First-principles data

Crystal, Symmetry, Functional, Result
samarium cobalt germanide (SmCo2Ge2), I4/mmm, DFT-r2SCAN, formation energy relative to the convex hull 0.0 meV/atom; DOS at the Fermi level 0.52 per eV per atom; bare Sommerfeld coefficient 6.15 mJ/(mol K²); density 8.44 g/cc; net magnetisation without the 4f contribution 0.00 μB per formula unit
nickel zirconium antimonide (Ni2ZrSb), P63/mmc, DFT-r2SCAN, formation energy relative to the convex hull 30 meV/atom; E_coh 4.97 eV/atom; DOS at the Fermi level 0.71 per eV per atom; bare Sommerfeld coefficient 6.68 mJ/(mol K²); density 8.68 g/cc; formation enthalpy with spin-orbit coupling -0.584 eV/atom
palladium tin telluride (Pd8SnTe2), Cm, DFT-r2SCAN, formation energy relative to the convex hull 32 meV/atom; E_coh 4.03 eV/atom; DOS at the Fermi level 0.35 per eV per atom; bare Sommerfeld coefficient 9.1 mJ/(mol K²); density 10.71 g/cc; formation enthalpy with spin-orbit coupling -0.332 eV/atom
palladium platinum boride (PdPt2B2), Cc, DFT-r2SCAN, formation energy relative to the convex hull 42 meV/atom; E_coh 5.80 eV/atom; DOS at the Fermi level 0.14 per eV per atom; bare Sommerfeld coefficient 1.60 mJ/(mol K²); density 14.09 g/cc; formation enthalpy with spin-orbit coupling -0.212 eV/atom
RbNiPuSe3, P21/m, r2SCAN+rVV10, formation energy relative to the convex hull 46 meV/atom; E_coh 4.21 eV/atom; DOS at the Fermi level 0.64 per eV per atom; bare Sommerfeld coefficient 9.12 mJ/(mol K²); density 6.02 g/cc; formation enthalpy with spin-orbit coupling -1.289 eV/atom
potassium lithium nickel chloride (K2LiNiCl6), R-3m, r2SCAN+U, formation energy relative to the convex hull 65 meV/atom; DOS at the Fermi level 0.26 per eV per atom; bare Sommerfeld coefficient 6.0 mJ/(mol K²); density 2.53 g/cc
VSiP, C2/m, DFT-r2SCAN, formation energy relative to the convex hull 121 meV/atom; E_coh 4.73 eV/atom; DOS at the Fermi level 0.19 per eV per atom; bare Sommerfeld coefficient 1.32 mJ/(mol K²); density 4.97 g/cc
intermetallic Zr2Au3Al, Fmmm, DFT-r2SCAN, formation energy relative to the convex hull 35 meV/atom; E_coh 4.83 eV/atom; DOS at the Fermi level 0.52 per eV per atom; bare Sommerfeld coefficient 7.38 mJ/(mol K²); density 12.12 g/cc; formation enthalpy with spin-orbit coupling -0.664 eV/atom